Calculated properties

| crystal | space group | functional | remark | unit cell volume (Z = 2) [Å³] |
|---|---|---|---|---|
| TaNi2 | I4/mmm | EAM (force field) | doubtful: it relaxed to a cell whose proportions differ from the given one's by over 8% | 76.39 |